Calculated properties

r²SCAN run on NbV2Mo2 [R-3m, rhombohedral] finished: ΔE_f = -0.1 eV/atom
PBEsol run on W2ZnO4 [Fd-3m, cubic] finished: ΔE_f = -1.3 eV/atom
rev-vdW-DF2 run on SnMoS4 [Pmma, orthorhombic] finished: ΔE_f = -0.5 eV/atom
HSE06 run on Sc2Hf4AsP [C2/m, monoclinic], 2/2 superlattice finished: ΔE_f = -0.8 eV/atom
LDA run on SrCu2PbSb2 [P-3m1, trigonal] finished: ΔE_f = -0.3 eV/atom
r²SCAN+U run on ZnFeIrO6 [P-31c, trigonal] finished: ΔE_f = -1.1 eV/atom
PET-MAD-S 1.6 (machine-learned potential) run on MgAg2Al2 [C2/m, monoclinic] finished: ΔE_f = -0.1 eV/atom
r²SCAN run on Cs3EuSb2O6 [P-3m1, trigonal] finished: ΔE_f = -2.0 eV/atom
r²SCAN+U run on KCoMn2O6 [C2/m] finished: ΔE_f = -1.8 eV/atom
r²SCAN run on LaPtAl [Pnma] finished: ΔE_f = -1.1 eV/atom
r²SCAN run on TaNb2B6 [P6/mmm, hexagonal] finished: ΔE_f = -0.7 eV/atom
PET-OMat-S (machine-learned potential) run on GaAl4Sb2As3 [R3m, rhombohedral] finished: ΔE_f = -0.3 eV/atom
r²SCAN run on MgScHfTiO6 [R3] finished: ΔE_f = -3.4 eV/atom
r²SCAN run on YCu4P3 [P4/mmm, tetragonal] finished: ΔE_f = -0.5 eV/atom
HSE06 run on MgGa2SnN4 [I-42m, tetragonal] finished: ΔE_f = -0.4 eV/atom
r²SCAN+rVV10 run on CdSiSb2 [I-42d] finished: ΔE_f = 0.0 eV/atom
r²SCAN+rVV10 run on C14H20N2O3S [P-1] finished: ΔE_f = -0.2 eV/atom
HSE06 run on Cs2Rb2BeAs2 [R-3m] finished: ΔE_f = -0.5 eV/atom
r²SCAN run on Ni2FeCo [I-4m2, tetragonal] finished: ΔE_f = -0.1 eV/atom
r²SCAN+SOC run on ScPt6Cu [P4/mmm, tetragonal] finished: ΔE_f = -0.6 eV/atom
r²SCAN run on HfTiCAs [P-6m2, hexagonal] finished: ΔE_f = -1.0 eV/atom
r²SCAN+rVV10 run on Bi4TeS5 [C2/m, monoclinic] finished: ΔE_f = -0.3 eV/atom
vdW-DF-cx run on Ti3Co5 [P4/mmm, tetragonal] (remark: doubtful: it includes the strain energy of another functional's geometry) finished: ΔE_f = -0.2 eV/atom
r²SCAN+U run on Fe15ScO24 [R-3, rhombohedral] finished: ΔE_f = -1.8 eV/atom
r²SCAN run on Sr5LaZn6 [Cmmm, orthorhombic] finished: ΔE_f = -0.2 eV/atom
r²SCAN run on Tl2HSCl [P4mm, tetragonal] finished: ΔE_f = -0.6 eV/atom
WC run on RbMg4Sb3 [P4/mmm, tetragonal] finished: ΔE_f = -0.5 eV/atom
r²SCAN run on EuAg7TiV7O8F32 [P1, triclinic] finished: ΔE_f = -2.6 eV/atom
r²SCAN+U run on CuMgPdO4 [Imma, orthorhombic] finished: ΔE_f = -1.4 eV/atom
HSE06 run on LaMoN3 [R3c, rhombohedral] finished: ΔE_f = -0.9 eV/atom
PBEsol run on Mn2Al3Ga3 [C222, orthorhombic] finished: ΔE_f = -0.1 eV/atom
r²SCAN run on LaCu3 [R-3m] finished: ΔE_f = -0.1 eV/atom